Crystal, Space group, Theory, Plasma frequency [eV], Rms Fermi velocity [×10⁵ m/s], Resistivity times mean free path [×10⁻¹⁶ Ω m²], Lowest plasma frequency [eV], Highest plasma frequency [eV], Resistivity times mean free path along best axis [×10⁻¹⁶ Ω m²]
La3Ru2Pd2Ge4, Immm, r²SCAN, 2.61, 3.11, 24.4, 2.42, 2.86, 20.4